Task: estimate the PBEsol, for the best-conducting or the mean polarisation result for orthorhombic Nd₄AsTe₃ (space group Cmmm) (wavelength: 800, thickness: 10) (remark: above a zero of ε1 at 1.66 eV that is too damped to count).
Answer: lowest plasmon resonance energy (max-conductivity or avg. polarization) 15.14 eV

Task: estimate the r²SCAN, for the best-conducting or the mean polarisation result for La6Rh3Pd (space group R3) (wavelength: 633, thickness: 10).
Answer: lowest plasmon resonance energy (max-conductivity or avg. polarization) 10.51 eV

Q: What does r²SCAN, for the best-conducting or the mean polarisation give for hexagonal BiSc₄Te₃ (space group P6₃/mmc) (remark: above a zero of ε1 at 1.36 eV that is too damped to count)?
A: The lowest plasmon resonance energy (max-conductivity or avg. polarization) is 16.23 eV.